DFT results

[DFT (r2SCAN)] PbNa6O5 [I4mm, no. 107]: largest Pockels coefficient = 3.79 pm/V, largest n3r = 22.0 pm/V, largest n3r over the permittivity along the field = 2.55 pm/V